| Formula | Space group | Functional | Unit cell volume (hexagonal axes, 168 atoms) [Å³] |
|---|---|---|---|
| Ca$_{8}$In$_{16}$O$_{31}$S | R3m | r2SCANh | 2406 |